Q: What does r²SCAN+rVV10 give for MgGe2B12 (space group No. 62)?
A: The V/N is 9.6 Å^3/atom.

Task: estimate the r²SCAN result for Na8AuHg2 (space group No. 12).
Answer: reflectivity for light of wavelength 450 nm 80 %, reflectivity for light of wavelength 550 nm 79 %, reflectivity for light of wavelength 633 nm 78 % and reflectivity for light of wavelength 650 nm 77 %

Task: estimate the r²SCAN result for Mg6Cu16Si7-type Nb6Ni16Ge7.
Answer: electron–phonon mass-enhancement parameter λ 0.34, relative contribution of the three lowest phonon branches to λ 8 %, critical temperature for superconductivity 0.00 K, Tc (anisotropic) 0.00 K, electronic heat capacity coefficient renormalised by electron-phonon coupling 65 mJ/(K² mol of formula units) and density of states at the Fermi level for both spins 0.71 per eV per atom

Q: What does r²SCAN+SOC give for holes in Y2CdGe2 (space group P4/mbm) (remark: The undoped crystal's own electrons and holes change the coefficient by 10 μV/K or more up to 10²¹ per cm³ at 300 K, up to 10²¹ at 600 K and up to 10²¹ at 900 K, and the second set's often at heavier doping and lower temperature too. Those values, of which some even have their sign reversed, hang on the overlap, and on giving electrons and holes the same relaxation time. r2SCAN can close a real gap. HSE06 gives these bands no gap)?
A: The (S²σ/τ)_max at T = 600 K is 0.11 ×10¹⁰ W/(m K² s) and the (S²σ/τ)_max at T = 900 K is 1.2 ×10¹⁰ W/(m K² s).

Q: What does r²SCAN give for the (01-12) CaHf2N3 surface (space group No. 164)?
A: The surface energy σ is 1.36 J m-2.

Q: What does TPSS give for InVF6 (space group No. 225) (constrained to the LuVF6 lattice) (remark: doubtful: the average over energy may be far from the value at the Fermi level itself, and can even change the other way)?
A: The DOS near EF (about ±0.2 eV) is 1.017 states/eV per atom.

Q: What does r²SCAN+SOC give for conduction electrons in Sr3SnSe4 (space group No. 123) (remark: The undoped crystal's own electrons and holes change the coefficient by 10 μV/K or more up to 10¹⁸ per cm³ at 900 K, and the second set's often at heavier doping and lower temperature too. Those values hang on the gap, and on giving electrons and holes the same relaxation time. r2SCAN usually makes a gap too narrow. HSE06 gives these bands a gap of 0.96 eV)?
A: The thermoelectric power (TEP) at 300 K with doping of 1e+18 per cubic centimetre is -417 μV/K, the thermoelectric power (TEP) at 300 K with doping of 1e+19 per cubic centimetre is -221 μV/K and the thermoelectric power (TEP) at 300 K with doping of 1e+20 per cubic centimetre is -55 μV/K.

Task: estimate the r²SCAN+rVV10 result for ThSe3 (space group No. 11) (300 K).
Answer: κ_lat 2.9 W/mK, isotope-pure lattice thermal conductivity (LTC) 2.9 W/mK, κph with boundary scattering for 100 nm grains 1.9 W/mK, lattice thermal diffusivity (D_lat) 2.1 mm²/s, constant-volume heat capacity 1.37 MJ/(m³ K) and anharmonic phonon linewidth as a percentage of phonon frequency (weighted by heat capacity) 1.4